At the r²SCAN level, Li7Sc3Zr3S13 (P3m1, no. 156) shows a volumetric mass density of 3.05 g/cm³, an E_hull (compound itself excluded from the hull) of 49 meV/atom, an E_coh of 4.85 eV/atom and a Fermi-level density of states of 0.21 per eV per atom.
According to rSCAN, In2AlN3 (P3m1) has a calculated E_gap of 0.71 eV.